DFT results

According to DFT (PBEsol), hexagonal ZrNbRuN$_3$ in P6$_3$22 (remark: doubtful) has a phonon-limited basal-plane resistivity at 300 K of 84.92 μΩ·cm, a phonon contribution to the c-axis resistivity at 300 K of 81.87 μΩ·cm, an electron-phonon coupling constant λ of 1.286 and a conduction-electron mean free path at 300 K of 1.407 nm.